Simulation summary

| Formula | Symmetry | Functional | Result |
|---|---|---|---|
| hexagonal CHfNbS | P-6m2, No. 187 | PET-OMAD-S (machine-learned potential) | cell volume 111.1 Å³; number of formula units Z 2 |
| tetragonal K3O8V | I-42m, No. 121 | r2SCAN+rVV10 | cell volume 331.9 Å³; number of formula units Z 2; volume per atom 13.83 Å³ |
| tetragonal intermetallic TiVFe2 | P4/mmm, No. 123 | PBEsol | cell volume (Z = 1) 47.52 Å³; volume per atom 11.88 Å³ |
| tetragonal intermetallic MgScZr | P4/nmm, No. 129 | r²SCAN | cell volume 140.4 Å³; number of atoms in the cell 6; volume per atom 23.40 Å³ |
| trigonal Cd3PbSTe3 | P3m1, No. 156 | HSE06 | cell volume 281.3 Å³; number of atoms in the cell 8; volume per atom 35.16 Å³ |
| AgCdAlTeSe2 | C2221 | r²SCAN | cell volume 671.3 Å³; number of atoms in the cell 24 |
| cubic ordered Zn2Si0.5Ge0.5O4 | F-43m, No. 216 | MACE-MPA-0 (machine-learned potential) | cell volume 587.6 Å³; number of atoms in the cell 56 |
| orthorhombic cerium nickel tin hydride (CeNiSnH) | Pnma, No. 62 | r²SCAN | cell volume 269.3 Å³; number of atoms in the cell 16 |
| cubic tungsten ruthenium silicide (WRuSi) | F-43m, No. 216 | PBEsol | cell volume 192.2 Å³; number of formula units Z 4 |
| WCdAl2 | I4/mmm | r2SCAN+SOC | cell volume 129.8 Å³; number of atoms in the cell 8; volume per atom 16.23 Å³ |
| triclinic CaO5SV | P-1, No. 2 | r²SCAN | cell volume (Z = 2) 195.2 Å³ |
| ZrSeS | C2/m | r2SCAN+rVV10 | cell volume 1074 Å³; number of atoms in the cell 36 |